{"compound": "InIr₄Sb₁₂", "space_group": "Im3̄", "method": "r²SCAN", "energy above hull [meV/atom]": 55, "cohesive energy [eV/atom]": 3.95, "states at Fermi level [per eV per atom]": 0.35, "unenhanced Sommerfeld coefficient [mJ/(mol K²)]": 13.9, "density [g/cm³]": 9.44, "formation energy with spin-orbit coupling [eV/atom]": -0.325}
{"compound": "AlCuNiMn", "space_group": "F4̄3m", "method": "r²SCAN", "energy above hull [meV/atom]": 32, "cohesive energy [eV/atom]": 4.19, "states at Fermi level [per eV per atom]": 0.43, "unenhanced Sommerfeld coefficient [mJ/(mol K²)]": 4.04, "density [g/cm³]": 6.84}
{"compound": "Sn₆Ti₆Hf", "space_group": "P6/mmm", "method": "r²SCAN", "energy above hull [meV/atom]": 6, "cohesive energy [eV/atom]": 4.55, "states at Fermi level [per eV per atom]": 0.48, "unenhanced Sommerfeld coefficient [mJ/(mol K²)]": 14.6, "density [g/cm³]": 7.40, "formation energy with spin-orbit coupling [eV/atom]": -0.392}
{"compound": "AlAgCa₂", "space_group": "P4/mmm", "method": "r²SCAN", "energy above hull [meV/atom]": 70, "cohesive energy [eV/atom]": 2.89, "states at Fermi level [per eV per atom]": 0.60, "unenhanced Sommerfeld coefficient [mJ/(mol K²)]": 5.64, "density [g/cm³]": 3.52}
{"compound": "Al₄La", "space_group": "I4/mmm", "method": "r²SCAN", "energy above hull [meV/atom]": 5, "cohesive energy [eV/atom]": 4.04, "states at Fermi level [per eV per atom]": 0.50, "unenhanced Sommerfeld coefficient [mJ/(mol K²)]": 5.90, "density [g/cm³]": 3.86, "expt.": "density 4.08 g/cm³ (tetragonal, X-ray density)"}
{"compound": "Sn₃Ir₄MgLa₂", "space_group": "P4̄m2", "method": "r²SCAN", "energy above hull [meV/atom]": 37, "cohesive energy [eV/atom]": 5.44, "states at Fermi level [per eV per atom]": 0.58, "unenhanced Sommerfeld coefficient [mJ/(mol K²)]": 13.6, "density [g/cm³]": 11, "formation energy with spin-orbit coupling [eV/atom]": -0.642}
{"compound": "InAu", "space_group": "Pnma", "method": "r²SCAN", "energy above hull [meV/atom]": 16, "cohesive energy [eV/atom]": 3.18, "states at Fermi level [per eV per atom]": 0.28, "unenhanced Sommerfeld coefficient [mJ/(mol K²)]": 1.32, "density [g/cm³]": 12.18, "formation energy with spin-orbit coupling [eV/atom]": -0.271, "expt.": "InAu (phase not stated): formation enthalpy -10.8 kcal/mol (298.15 K)"}
{"compound": "Ga₂Cu₂Ni₅", "space_group": "C2/m", "method": "r²SCAN", "energy above hull [meV/atom]": 81, "cohesive energy [eV/atom]": 4.24, "states at Fermi level [per eV per atom]": 0.64, "unenhanced Sommerfeld coefficient [mJ/(mol K²)]": 13.59, "density [g/cm³]": 9.12}
{"compound": "HfScSb", "space_group": "P4/nmm", "method": "r²SCAN", "energy above hull [meV/atom]": 18, "cohesive energy [eV/atom]": 5.07, "states at Fermi level [per eV per atom]": 0.82, "unenhanced Sommerfeld coefficient [mJ/(mol K²)]": 5.82, "density [g/cm³]": 8.37, "formation energy with spin-orbit coupling [eV/atom]": -0.754}
{"compound": "Sc2FePd9", "space_group": "P4/mmm", "method": "r²SCAN", "energy above hull [meV/atom]": 10, "cohesive energy [eV/atom]": 4.76, "states at Fermi level [per eV per atom]": 0.62, "unenhanced Sommerfeld coefficient [mJ/(mol K²)]": 17.4, "density [g/cm³]": 10.01}
{"compound": "Ni₄Hf₄Si₇", "space_group": "I4/mmm", "method": "r²SCAN", "energy above hull [meV/atom]": 11, "cohesive energy [eV/atom]": 5.86, "states at Fermi level [per eV per atom]": 0.40, "unenhanced Sommerfeld coefficient [mJ/(mol K²)]": 14.2, "density [g/cm³]": 9.14, "formation energy with spin-orbit coupling [eV/atom]": -0.747}
{"compound": "PtFe₃P₄", "space_group": "Pm", "method": "r²SCAN", "energy above hull [meV/atom]": 162, "cohesive energy [eV/atom]": 4.52, "states at Fermi level [per eV per atom]": 0.16, "unenhanced Sommerfeld coefficient [mJ/(mol K²)]": 2.96, "density [g/cm³]": 8.30, "formation energy with spin-orbit coupling [eV/atom]": -0.366}
{"compound": "ordered Hg₀.₂₅Cd₀.₇₅O", "space_group": "Pmn2₁", "method": "r²SCAN", "energy above hull [meV/atom]": 113, "cohesive energy [eV/atom]": 2.82, "states at Fermi level [per eV per atom]": 0.008, "unenhanced Sommerfeld coefficient [mJ/(mol K²)]": 0.038, "density [g/cm³]": 7.53, "formation energy with spin-orbit coupling [eV/atom]": -0.940}
{"compound": "Sn₃AuNa₂", "space_group": "P6₃/mmc", "method": "r²SCAN", "energy above hull [meV/atom]": 0.0, "cohesive energy [eV/atom]": 2.88, "states at Fermi level [per eV per atom]": 0.14, "unenhanced Sommerfeld coefficient [mJ/(mol K²)]": 2.04, "density [g/cm³]": 6.49, "formation energy with spin-orbit coupling [eV/atom]": -0.319}
{"compound": "Ga₆AgCa₂", "space_group": "C2/m", "method": "r²SCAN", "energy above hull [meV/atom]": 88, "cohesive energy [eV/atom]": 3.03, "states at Fermi level [per eV per atom]": 0.27, "unenhanced Sommerfeld coefficient [mJ/(mol K²)]": 5.76, "density [g/cm³]": 5.62}
{"compound": "Cr₂YC₂", "space_group": "Fddd", "method": "r²SCAN", "energy above hull [meV/atom]": 48, "cohesive energy [eV/atom]": 5.47, "states at Fermi level [per eV per atom]": 0.37, "unenhanced Sommerfeld coefficient [mJ/(mol K²)]": 4.35, "density [g/cm³]": 5.92}
{"compound": "Gd₂PCl₂", "space_group": "P3̄m1", "method": "r²SCAN+rVV10", "energy above hull [meV/atom]": 0.0, "cohesive energy [eV/atom]": 5.20, "states at Fermi level [per eV per atom]": 0.31, "unenhanced Sommerfeld coefficient [mJ/(mol K²)]": 3.70, "density [g/cm³]": 5.45}
{"compound": "Ba4SrZn", "space_group": "P4/mmm", "method": "r²SCAN", "energy above hull [meV/atom]": 7, "cohesive energy [eV/atom]": 1.98, "states at Fermi level [per eV per atom]": 0.62, "unenhanced Sommerfeld coefficient [mJ/(mol K²)]": 8.76, "density [g/cm³]": 3.63}
{"compound": "HgAs₂Cl₆", "space_group": "C2/c", "method": "r²SCAN+rVV10", "energy above hull [meV/atom]": 95, "cohesive energy [eV/atom]": 2.38, "states at Fermi level [per eV per atom]": 0.20, "unenhanced Sommerfeld coefficient [mJ/(mol K²)]": 4.32, "density [g/cm³]": 3.65, "formation energy with spin-orbit coupling [eV/atom]": -0.737}
{"compound": "Pt₂Pd₈Cr", "space_group": "C2/m", "method": "r²SCAN", "energy above hull [meV/atom]": 37, "cohesive energy [eV/atom]": 4.41, "states at Fermi level [per eV per atom]": 1.40, "unenhanced Sommerfeld coefficient [mJ/(mol K²)]": 36.3, "density [g/cm³]": 13.12, "formation energy with spin-orbit coupling [eV/atom]": -0.078}
{"compound": "NiCuO₂", "space_group": "P6₃/mmc", "method": "r²SCAN+U", "energy above hull [meV/atom]": 134, "states at Fermi level [per eV per atom]": 0.39, "unenhanced Sommerfeld coefficient [mJ/(mol K²)]": 3.64, "density [g/cm³]": 6.09}
{"compound": "HfZrTiNi2Pd2As4", "space_group": "Pm", "method": "r²SCAN", "energy above hull [meV/atom]": 29, "cohesive energy [eV/atom]": 4.97, "states at Fermi level [per eV per atom]": 0.15, "unenhanced Sommerfeld coefficient [mJ/(mol K²)]": 3.8, "density [g/cm³]": 8.65, "formation energy with spin-orbit coupling [eV/atom]": -0.812}
{"compound": "Al₅Mg₃", "space_group": "P6₃/mmc", "method": "r²SCAN", "energy above hull [meV/atom]": 88, "cohesive energy [eV/atom]": 2.81, "states at Fermi level [per eV per atom]": 0.29, "unenhanced Sommerfeld coefficient [mJ/(mol K²)]": 5.44, "density [g/cm³]": 2.20}
{"compound": "GaCo₄La₂Ge₃", "space_group": "P4̄m2", "method": "r²SCAN", "energy above hull [meV/atom]": 92, "cohesive energy [eV/atom]": 4.56, "states at Fermi level [per eV per atom]": 0.69, "unenhanced Sommerfeld coefficient [mJ/(mol K²)]": 16.2, "density [g/cm³]": 7.68}
{"compound": "UNiSrS₄", "space_group": "P2₁/m", "method": "r²SCAN", "energy above hull [meV/atom]": 87, "cohesive energy [eV/atom]": 4.95, "states at Fermi level [per eV per atom]": 0.56, "unenhanced Sommerfeld coefficient [mJ/(mol K²)]": 9.17, "density [g/cm³]": 5.75, "formation energy with spin-orbit coupling [eV/atom]": -1.560}
{"compound": "Mg2Pd3Sb2", "space_group": "R3m", "method": "r²SCAN", "energy above hull [meV/atom]": 27, "cohesive energy [eV/atom]": 3.59, "states at Fermi level [per eV per atom]": 0.39, "unenhanced Sommerfeld coefficient [mJ/(mol K²)]": 6.44, "density [g/cm³]": 7.74, "formation energy with spin-orbit coupling [eV/atom]": -0.609}
{"compound": "Pd₂Zr₂Mg", "space_group": "P4/mbm", "method": "r²SCAN", "energy above hull [meV/atom]": 0.0, "cohesive energy [eV/atom]": 4.85, "states at Fermi level [per eV per atom]": 0.57, "unenhanced Sommerfeld coefficient [mJ/(mol K²)]": 6.75, "density [g/cm³]": 7.20}
{"compound": "Y5Ir4Si10", "space_group": "P4/mbm", "method": "r²SCAN", "energy above hull [meV/atom]": 26, "cohesive energy [eV/atom]": 5.99, "states at Fermi level [per eV per atom]": 0.36, "unenhanced Sommerfeld coefficient [mJ/(mol K²)]": 16.0, "density [g/cm³]": 7.32, "formation energy with spin-orbit coupling [eV/atom]": -0.941}
{"compound": "CoFeTi₆", "space_group": "Amm2", "method": "r²SCAN", "energy above hull [meV/atom]": 90, "cohesive energy [eV/atom]": 4.76, "states at Fermi level [per eV per atom]": 0.98, "unenhanced Sommerfeld coefficient [mJ/(mol K²)]": 18.48, "density [g/cm³]": 5.37}
{"compound": "Zn₂Pd", "space_group": "Cmcm", "method": "r²SCAN", "energy above hull [meV/atom]": 2, "cohesive energy [eV/atom]": 2.80, "states at Fermi level [per eV per atom]": 0.23, "unenhanced Sommerfeld coefficient [mJ/(mol K²)]": 1.59, "density [g/cm³]": 9.41}
{"compound": "Co₄ScB₄", "space_group": "P4₂/nmc", "method": "r²SCAN", "energy above hull [meV/atom]": 3, "cohesive energy [eV/atom]": 5.74, "states at Fermi level [per eV per atom]": 0.32, "unenhanced Sommerfeld coefficient [mJ/(mol K²)]": 6.75, "density [g/cm³]": 6.54}
{"compound": "Ni₅Ti₄Mg", "space_group": "P4/mmm", "method": "r²SCAN", "energy above hull [meV/atom]": 56, "cohesive energy [eV/atom]": 4.69, "states at Fermi level [per eV per atom]": 1.05, "unenhanced Sommerfeld coefficient [mJ/(mol K²)]": 24.8, "density [g/cm³]": 6.22}